Computed values

Formula & Space group & Theory & Remark & Total magnetic moment [μB per formula unit] \\
\hline
Fe3Ga2Ge4 & Cmcm, no. 63 & optPBE-vdW & other calculations of this phase find no net moment & 1.74 \\